Calculated properties

According to r²SCAN+SOC, P6Pt4Sr [C2/c] (remark: The undoped crystal's own electrons and holes change the coefficient by 10 μV/K or more up to 10¹⁸ per cm³ at 600 K and up to 10¹⁹ at 900 K, and the second set's often at heavier doping and lower temperature too. Those values, of which some even have their sign reversed, hang on the gap, and on giving electrons and holes the same relaxation time. r2SCAN usually makes a gap too narrow. HSE06 gives these bands a gap of 0.84 eV) has an intrinsic Seebeck coefficient at 300 K of -225 μV K⁻¹, an intrinsic Seebeck coefficient at 600 K of -130 μV K⁻¹ and an intrinsic Seebeck coefficient at 900 K of -108 μV K⁻¹.
According to r²SCAN+rVV10, SnTe4Zr [Cmc21] has an elastic constant C44 of 12.9 GPa, an elastic constant C55 of 19.0 GPa and an elastic constant C66 of 14.9 GPa.
At the HSE06 level, the Ba4BrHN2(11-20) surface [R-3m] (slab thickness = 8.0 Å) shows a calculated E_gap of 1.61 eV.
At the r2SCAN level, CdIn2SnO6 [R3] (+1.5% uniaxial strain along [1-100]) shows a total (electronic + ionic) dielectric constant of 12.3.
At the HSE06 level, MgAl2S4 [I-4] (temperature: 300) shows a lattice thermal conductivity (LTC) along the highest-LTC direction, HSE06-BTE, 300 K of 15.51 W/(m·K), an average isotopically pure lattice thermal conductivity at 300 K (BTE, HSE06) of 13.15 W/(m·K), a relative weight of the four-phonon channel in the scattering of phonons that carry heat, from HSE06-based Boltzmann transport at 300 K of 6.9 %, a MFP below which phonons contribute 50% of κ_lat at 300 K (HSE06, BTE) of 97.1 nm, a κph(300 K) along a from HSE06 Boltzmann transport calculations of 11.73 W/(m·K) and a lattice thermal conductivity κb at 300 K from HSE06 BTE calculations of 11.73 W/(m·K).
According to TM, CMgZn [P4/nmm] (superlattice, 3/3 stacking) has a median energy of optical transitions of 4.152 eV.
At the evGW0@r²SCAN level, B2AsSb [R3m] (+3% uniaxial strain along [1-100], other dimensions held) shows a calculated E_gap of 1.12 eV.
According to r²SCAN+rVV10 with HSE06 band edges, the cubic NaBr (100)/tetragonal ThOTe (001) heterojunction has a hole barrier from the film into the substrate of -1.76 eV and an electron barrier from the substrate into the film of 3.03 eV.